Calculated properties

* MgHgTe2 (I-42d), carriers: holes: a thermal average over PBEsol's bands (fitted to HSE06's, with spin-orbit coupling) holes' conductivity mass on HSE06's bands 0.674 mₑ